Simulation summary

According to r2SCAN, SnTiZr (space group P4/nmm) has a nearest neighbours (Ti–Ti) of 2.85 Å, a nearest neighbours (Ti–Sn) of 2.87 Å and a nearest neighbours (Zr–Sn) of 2.95 Å.
According to r2SCAN, AlGaLa (space group C2/m) has a mean Bader basin volume (La) of 24.3 Å³, a mean Bader basin volume (Ga) of 28.1 Å³ and a mean Bader basin volume (Al) of 17.7 Å³.
At the HISS level, Ag3Hg4 (space group I4/mmm) shows a calculated band gap of 0.00 eV.
At the r2SCAN+rVV10 level, Ti3Zr3Au2 (space group R32) (on the lattice of Ti3Nb3Au2) shows a density of states within about 0.2 eV of the Fermi level of 0.801 states/eV per atom.
According to r2SCAN, a Ti4CoS8(20-1) slab (space group C2/m) has a work function of 4.79 eV.
According to r2SCAN, Sr3MnN4 (space group P1) has a density of 4.70 g/cm³.
At the r2SCANh level, AgBa2O4 (space group I4/mmm) shows a calculated band gap of 0.00 eV.
According to r2SCAN with HSE06 band edges, a V_Sr center in W2Zn2SrBa3O12 (space group R3m) (remark: further charges may be stable) has a zero phonon line (electron capture at charge +2) of 3.30 eV.
According to mBEEF, an Al2Ag2Ba(100) slab (space group I4/mmm) (thickness t = 4.4 Å) has a work function of 2.95 eV.
According to r2SCAN, BaCaHgP2 (space group Cmc21) has a volume of 26.5 Å³/atom.
At the HSE06 level, SrTa2O6 (space group C2/m) (+0.5% biaxial strain in the (100) plane) shows an electron effective mass of 1.10 m_e.
At the r2SCAN+rVV10, against HSE06's band edges level, a C_O center in α-platinum(IV) oxide (space group P-3m1) shows a defect's acceptor level, above the valence-band top of 2.09 eV, a defect's deepest level, from the nearer band edge of 0.87 eV, a peak of the defect's emission of 1.78 eV and a defect's classical barrier to capture of 2.52 eV.
According to PBEsol, Ti2Pt2NiCuAl2 (space group P-4m2) (-2% uniaxial strain along [001]) has a lattice constant a of 4.332 Å, a lattice constant c of 5.933 Å, a density of 9.874 g/cm³, a mean distance to the nearest neighbour of 2.616 Å, a shortest distance from Ni to its first shell of neighbours of 2.607 Å and a longest distance from Ni to its first shell of neighbours of 2.625 Å.
According to MACE-MPA-0 (machine-learned potential), GaNiLu2 (space group P4/mmm) has a shear modulus (Hill average) of 37.88 GPa, a Young's modulus (Hill average) of 98.91 GPa, an elastic constant C11 of 135.3 GPa, an elastic constant C12 of 53.63 GPa, an elastic constant C13 of 68.30 GPa and an elastic constant C33 of 112.5 GPa.
According to r2SCAN+rVV10, FeNiTe2 (space group P-4m2) has a layer thickness between outermost nuclei of 3.45 Å, a layer strain when freed of -0.4 %, a layer spacing in the crystal of 6.24 Å and a shortest contact between layers of 3.90 Å.
At the PBEsol level, Ag3ClI2 (space group Imm2) shows a bulk modulus of 35 GPa.